Computed values

Zn2Au3Cu3 (space group Immm, No. 71) by r2SCAN meta-GGA -> density of states at the Fermi level with spin-orbit coupling 0.23 per eV per atom
V12Sn3Si (space group Pmmm) by r2SCAN meta-GGA -> largest magnetic moment from the spin density integrated over an atomic sphere 1.23 μB, altermagnetic stabilisation energy, min E_other − min EAM -14 meV per magnetic atom
V2TaKO8 (space group Pnma, No. 62) by r2SCAN meta-GGA -> bulk modulus K 27 GPa
P-4m2 InGaAs2(112) [zincblende (110)] on F-43m BeTe(110) by r2SCAN+rVV10 with dielectric-dependent hybrid r2SCAN band edges (remark: not checked against measurements) -> VBO (film − the substrate) 0.49 eV, CBO (film − the substrate) -1.64 eV